First-principles data

ordered SrHf0.5Zr0.5O3 [Pmna] by PBEsol => unit-cell volume (20 atoms) 272.2 Å³